Computed values

Experimentally, In (distorted ccp, I4/mmm) has a density of 7.31 g/cm³. Within DFT-PBEsol, bcc indium metal is found to have a volumetric mass density of 7.410 g/cm3, an average nearest-neighbor distance ⟨dNN⟩ of 3.221 Å, an a-axis lattice constant of 3.720 Å and an average distance d_avg from In to the 8 nearest atoms of 3.221 Å.
71.8SiO2·17.6B2O3·10.6ZrO2 glass was studied in r2SCAN+rVV10 (remark: a learned potential made the glass), where its specific mass equals 2.35 g/cm3.
Au4SnGeSb2 [Imma, orthorhombic] (Imma configuration, 62% heteroatomic pairs) was studied in DFT-r2SCAN, where its volumetric mass density equals 11.45 g/cm3, its average nearest-neighbor distance ⟨dNN⟩ equals 2.763 Å, its a-axis lattice constant equals 8.137 Å, its cell length b equals 11.23 Å and its c-axis length equals 7.764 Å.
(H3O)2TiF6 [P41212, tetragonal] was studied in r2SCAN+rVV10, where its volumetric mass density equals 2.36 g/cm3, its E_compound − E_competing phases equals 1 meV per atom and its atomisation energy per atom equals 4.12 eV atom⁻¹.
Cd3Te2Se [Imm2, orthorhombic] was studied in r2SCAN+rVV10, where its volumetric mass density equals 5.73 g/cm3 and its atomisation energy per atom equals 2.53 eV atom⁻¹.
Ti9Ir7N2 [Pm-3m, cubic] was studied in DFT-r2SCAN, where its volumetric mass density equals 11.97 g/cm3, its atomisation energy per atom equals 6.61 eV atom⁻¹ and its total density of states (TDOS) at EF equals 0.706 per eV per atom.
Within r2SCAN+rVV10, Ge41Sb27Te7S25 glass (remark: a learned potential made the glass) is found to have a gravimetric density of 4.873 g/cm3, a modulus of elasticity in tension of 37.660 GPa, an average coordination number Z of 3.133, an average bond distance of 2.557 Å and a formation energy of -0.005 eV atom⁻¹.
Within r2SCAN+rVV10, ordered InAs0.5P0.5 [P-4m2, tetragonal] is found to have a volumetric mass density of 5.20 g/cm3, an E_compound − E_competing phases of 5 meV per atom and an atomisation energy per atom of 3.33 eV atom⁻¹.